Calculated properties

Formula	Space group	Theory	Result
AgCdGaTe3	Cm	r2SCAN+rVV10	Ag root mean square displacement (1D RMSD) at 298 K 0.183 Å; Cd root mean square displacement (1D RMSD) at 298 K 0.160 Å; Ga root mean square displacement (1D RMSD) at 298 K 0.130 Å; Te root mean square displacement (1D RMSD) at 298 K 0.135 Å
WAl5	P6322	r²SCAN	W root mean square displacement (1D RMSD) at 298 K 0.052 Å; Al root mean square displacement (1D RMSD) at 298 K 0.073 Å
KLi4Pd3F12	Im-3	r²SCAN	K root mean square displacement (1D RMSD) at 298 K 0.105 Å; Li root mean square displacement (1D RMSD) at 298 K 0.123 Å; Pd root mean square displacement (1D RMSD) at 298 K 0.082 Å; F root mean square displacement (1D RMSD) at 298 K 0.106 Å
CeCo4B4-type YRh4B4	-	r²SCAN	Y root mean square displacement (1D RMSD) at 298 K 0.074 Å; Rh root mean square displacement (1D RMSD) at 298 K 0.067 Å; B root mean square displacement (1D RMSD) at 298 K 0.083 Å
InAl2N3	Cc	r²SCAN	In root mean square displacement (1D RMSD) at 298 K 0.063 Å; Al root mean square displacement (1D RMSD) at 298 K 0.059 Å; N root mean square displacement (1D RMSD) at 298 K 0.064 Å
ordered In0.75Al0.25Sb	I-42m	r2SCAN+rVV10	In root mean square displacement (1D RMSD) at 298 K 0.123 Å; Al root mean square displacement (1D RMSD) at 298 K 0.115 Å; Sb root mean square displacement (1D RMSD) at 298 K 0.112 Å
Rb2RhF6	P-3m1	r²SCAN	Rb root mean square displacement (1D RMSD) at 298 K 0.139 Å; Rh root mean square displacement (1D RMSD) at 298 K 0.111 Å; F root mean square displacement (1D RMSD) at 298 K 0.151 Å
PN2H	P2/c	r²SCAN	P root mean square displacement (1D RMSD) at 298 K 0.062 Å; N root mean square displacement (1D RMSD) at 298 K 0.082 Å; H root mean square displacement (1D RMSD) at 298 K 0.190 Å
Ba3Sc2O5F2	I4/mmm	r²SCAN	Ba root mean square displacement (1D RMSD) at 298 K 0.086 Å; Sc root mean square displacement (1D RMSD) at 298 K 0.068 Å; O root mean square displacement (1D RMSD) at 298 K 0.096 Å; F root mean square displacement (1D RMSD) at 298 K 0.134 Å
2H Cu3Al martensite	-	r²SCAN	Cu root mean square displacement (1D RMSD) at 298 K 0.079 Å; Al root mean square displacement (1D RMSD) at 298 K 0.079 Å
Rb2Pt(CN)4	Imma	r²SCAN	Rb root mean square displacement (1D RMSD) at 298 K 0.181 Å; Pt root mean square displacement (1D RMSD) at 298 K 0.155 Å; C root mean square displacement (1D RMSD) at 298 K 0.168 Å; N root mean square displacement (1D RMSD) at 298 K 0.202 Å
Fe2(SeO4)3	R-3	r2SCAN+U	Fe root mean square displacement (1D RMSD) at 298 K 0.084 Å; Se root mean square displacement (1D RMSD) at 298 K 0.082 Å; O root mean square displacement (1D RMSD) at 298 K 0.122 Å
CaVF5	C2/c	r2SCAN+U	Ca root mean square displacement (1D RMSD) at 298 K 0.087 Å; V root mean square displacement (1D RMSD) at 298 K 0.077 Å; F root mean square displacement (1D RMSD) at 298 K 0.141 Å
NaCaAsO4	Pnma	r²SCAN	Na root mean square displacement (1D RMSD) at 298 K 0.116 Å; Ca root mean square displacement (1D RMSD) at 298 K 0.085 Å; As root mean square displacement (1D RMSD) at 298 K 0.077 Å; O root mean square displacement (1D RMSD) at 298 K 0.099 Å
NdCrGe3	P63/mmc	r²SCAN	Nd root mean square displacement (1D RMSD) at 298 K 0.094 Å; Cr root mean square displacement (1D RMSD) at 298 K 0.080 Å; Ge root mean square displacement (1D RMSD) at 298 K 0.084 Å
Li3CuO3	P42/mnm	r²SCAN	Li root mean square displacement (1D RMSD) at 298 K 0.121 Å; Cu root mean square displacement (1D RMSD) at 298 K 0.076 Å; O root mean square displacement (1D RMSD) at 298 K 0.088 Å